DFT results

According to r2SCAN meta-GGA, tetragonal Sr3Sc2O6 (strontium scandium oxide) (I4/mmm, no. 139) has a volume of the unit cell of 330.2 Å³ and a number of atoms in the cell of 22. According to r²SCAN+rVV10, trigonal MnTe2 (manganese telluride) (P-3m1, no. 164) has a volume of the unit cell of 79.03 Å³ and a number of atoms in the cell of 3. According to HSE06 hybrid DFT, tetragonal Li2SnF6 (lithium tin fluoride) (P42/mnm, no. 136) has a volume of the unit cell of 206.6 Å³, a number of atoms in the cell of 18 and a volume per atom of 11.48 Å³. According to DFT (PBEsol), RbFeBr4 (P4/mmm) has a volume of the unit cell (6 atoms) of 204.1 Å³. According to r2SCAN meta-GGA, cubic SiN2 (Pa-3, no. 205) has a volume of the unit cell of 87.48 Å³, a number of formula units Z of 4 and a volume per atom of 7.290 Å³. According to DFT (PBEsol), Ir2PtPdSi4 (Pm) has a volume of the unit cell (8 atoms) of 115.7 Å³ and a volume per atom of 14.46 Å³. According to r2SCAN meta-GGA, hexagonal Y-Au-Zn-Ga compound Y3AuZn2Ga3 (P-62m, no. 189) has a volume of the unit cell (Z = 1) of 179.8 Å³. According to BEEF-vdW, orthorhombic HfTaSi (hafnium tantalum silicide) (Ima2, no. 46) has a volume of the unit cell of 207.8 Å³ and a number of formula units Z of 4. At the MACE-MPA-0+D3(BJ) (machine-learned potential) level, AgCoSe2 (C2/m) shows a volume of the unit cell (Z = 2) of 153.9 Å³. According to SevenNet-l3i5 (machine-learned potential), monoclinic CsFeI2Br (C2/m, no. 12) (remark: doubtful: it relaxed to a cell whose proportions differ from the given one's by over 8%) has a volume of the unit cell (Z = 4) of 933.4 Å³. At the OFR2 level, XA-type Fe2CoSi shows a volume of the unit cell of 170.4 Å³, a number of atoms in the cell of 16 and a volume per atom of 10.65 Å³. At the DFT (PBEsol) level, Mo2GaB (P63/mmc) shows a volume of the unit cell of 106.6 Å³, a number of formula units Z of 2 and a volume per atom of 13.33 Å³. According to DFT (PBE), BaCuSF (P4/nmm) has a volume of the unit cell (8 atoms) of 154.7 Å³. At the SevenNet-l3i5 (machine-learned potential) level, orthorhombic SnSi3 (tin silicide) (Pmn21, no. 31) shows a volume of the unit cell of 191.2 Å³ and a number of formula units Z of 2. According to r²SCAN+rVV10, tetragonal LiCoAs (lithium cobalt arsenide) (P4/nmm, no. 129) has a volume of the unit cell of 82.92 Å³ and a number of formula units Z of 2. According to PET-OMAD-S (machine-learned potential), monoclinic Li4Sr4AsP3 (Pm, no. 6) has a volume of the unit cell (12 atoms) of 256.1 Å³ and a volume per atom of 21.34 Å³. According to r2SCAN meta-GGA, orthorhombic La3GaOS5 (Pnma, no. 62) has a volume of the unit cell of 880.4 Å³ and a number of atoms in the cell of 40. At the r2SCAN meta-GGA level, U2W2C3 (C2/m) shows a volume of the unit cell of 201.0 Å³, a number of atoms in the cell of 14 and a volume per atom of 14.36 Å³. According to DFT (PBE), tetragonal Mg2MnCrTe4 (magnesium manganese chromium telluride) (I-42m, no. 121) has a volume of the unit cell (16 atoms) of 522.6 Å³. At the DFT (PBEsol) level, trigonal Pt-Ga compound Pt2Ga3 (P-3m1, no. 164) shows a volume of the unit cell (Z = 1) of 81.37 Å³. At the r2SCAN meta-GGA level, tetragonal LuSc2ZnN (lutetium scandium zinc nitride) (P4/mmm, no. 123) shows a volume of the unit cell (5 atoms) of 88.91 Å³. According to vdW-DF2, Tb3Fe5O12 garnet has a volume of the unit cell of 2029 Å³ and a number of formula units Z of 8. At the r2SCAN meta-GGA level, tetragonal HfZr4N5 (hafnium zirconium nitride) (I4/m, no. 87) shows a volume of the unit cell of 239.4 Å³, a number of atoms in the cell of 20 and a volume per atom of 11.97 Å³. At the GFN1-xTB (tight binding) level, hexagonal MoWS4 (molybdenum tungsten sulfide) (P-6m2, no. 187) (remark: doubtful: it relaxed to a cell whose proportions differ from the given one's by over 8%) shows a volume of the unit cell of 103.8 Å³ and a number of formula units Z of 1.